{"compound": "La2Zn6Ge3", "space_group": "P-62m", "system": "(11-21) surface, ending in half a plane of Zn over Ge and, on the other side, ending in half a plane of Zn over 4 Zn", "method": "DFT (r2SCAN)", "mean surface energy [J/m²]": 1.02, "mean tensile surface stress averaged over directions [N/m]": 1.1}
{"compound": "tetragonal Cu₂SrGe₂(101)", "space_group": "I4/mmm", "system": "outermost layer Sr, subsurface Cu and, on the other side, outermost layer Cu, subsurface Ge", "method": "DFT (r2SCAN)", "mean surface energy [J/m²]": 1.13, "mean tensile surface stress averaged over directions [N/m]": 0.7}
{"compound": "monoclinic PtNi₃Y₄(101)", "space_group": "Pm", "system": "outermost layer Y, subsurface Y, Ni and Pt and, on the other side, outermost layer Y, subsurface Y, Ni and Ni", "method": "DFT (r2SCAN)", "mean surface energy [J/m²]": 1.23, "mean tensile surface stress averaged over directions [N/m]": 1.5}